First-principles data

PBEsol run on rocksaline MgMoN2 finished: lowest ω_opt(Γ) (< 0 if imaginary) = 121.6 1/cm